Simulation summary

formula, space group, measured, theory, result
Y₄MnFeZn₂C₂, "I4/mmm, tetragonal", -, PBEsol+DMFT, γ_el 19.60 mJ/(mol K²)
Nb, P63/mmc, "Nb (Im-3m): cohesive energy 7.57 eV per atom, Sommerfeld coefficient 7.8 mJ/(mol K²) (normal state, low-temperature specific heat); Nb (cubic, Im-3m): density 8.57 g/cm³ (298 K)", r²SCAN, energy above hull (E_hull) 143 meV per atom; cohesive energy (E_coh) 6.29 eV/atom; density of states at the Fermi level 0.65 per eV per atom; band-structure Sommerfeld coefficient γ_band 1.53 mJ/(mol K²); mass density 8.24 g cm⁻³